DFT results

compound  symmetry  theory  result
monoclinic ZrCuLiTe3  C2/m  r2SCAN+rVV10  lithium electric field gradient (V_zz) -0.118 ×10²¹ V/m²; electric field gradient asymmetry η at the lithium nucleus 0.20; absolute value of the nuclear quadrupole coupling constant of lithium 0.114 MHz; highest nuclear quadrupole resonance frequency of lithium 0.057 MHz; copper electric field gradient (V_zz) 3.92 ×10²¹ V/m²; electric field gradient asymmetry η at the copper nucleus 0.38
orthorhombic AlInSr2Te5  Cmc21  r2SCAN+rVV10  indium electric field gradient (V_zz) 2.82 ×10²¹ V/m²; electric field gradient asymmetry η at the indium nucleus 0.33; absolute value of the nuclear quadrupole coupling constant of indium 52.7 MHz; highest nuclear quadrupole resonance frequency of indium 8.70 MHz; aluminum electric field gradient (V_zz) -0.69 ×10²¹ V/m²; electric field gradient asymmetry η at the aluminum nucleus 0.88
tetragonal MnSrSb2  P4/nmm  r2SCAN+rVV10  strontium electric field gradient (V_zz) -0.28 ×10²¹ V/m²; electric field gradient asymmetry η at the strontium nucleus 0.00; absolute value of the nuclear quadrupole coupling constant of strontium 2.03 MHz; highest nuclear quadrupole resonance frequency of strontium 0.339 MHz; manganese electric field gradient (V_zz) 1.15 ×10²¹ V/m²; electric field gradient asymmetry η at the manganese nucleus 0.00
CuHg2GaTe4  I-42m  r2SCAN+rVV10  copper electric field gradient (V_zz) 1.23 ×10²¹ V/m²; electric field gradient asymmetry η at the copper nucleus 0.00; absolute value of the nuclear quadrupole coupling constant of copper 6.53 MHz; highest nuclear quadrupole resonance frequency of copper 3.27 MHz; gallium electric field gradient (V_zz) 1.29 ×10²¹ V/m²; electric field gradient asymmetry η at the gallium nucleus 0.00
orthorhombic Nb6HI11  Pccn  r2SCAN+rVV10  hydrogen electric field gradient (V_zz) 0.096 ×10²¹ V/m²; electric field gradient asymmetry η at the hydrogen nucleus 0.92; absolute value of the nuclear quadrupole coupling constant of hydrogen 0.0066 MHz; highest nuclear quadrupole resonance frequency of hydrogen 0.0065 MHz
Ag2V3SeS6  Amm2  DFT-r2SCAN  silver electric field gradient (V_zz) -11.7 ×10²¹ V/m²; electric field gradient asymmetry η at the silver nucleus 0.67; selenium electric field gradient (V_zz) 62.8 ×10²¹ V/m²; electric field gradient asymmetry η at the selenium nucleus 0.03
ZrAlB4  P6/mmm  DFT-r2SCAN  zirconium electric field gradient (V_zz) 1.98 ×10²¹ V/m²; electric field gradient asymmetry η at the zirconium nucleus 0.00; absolute value of the nuclear quadrupole coupling constant of zirconium 8.43 MHz; highest nuclear quadrupole resonance frequency of zirconium 2.53 MHz; aluminum electric field gradient (V_zz) 0.51 ×10²¹ V/m²; electric field gradient asymmetry η at the aluminum nucleus 0.00
rhombohedral GaY8Ge3Te4  R-3m  r2SCAN+rVV10  gallium electric field gradient (V_zz) -4.77 ×10²¹ V/m²; electric field gradient asymmetry η at the gallium nucleus 0.00; absolute value of the nuclear quadrupole coupling constant of gallium 19.7 MHz; highest nuclear quadrupole resonance frequency of gallium 9.85 MHz; germanium electric field gradient (V_zz) 2.73 ×10²¹ V/m²; electric field gradient asymmetry η at the germanium nucleus 0.52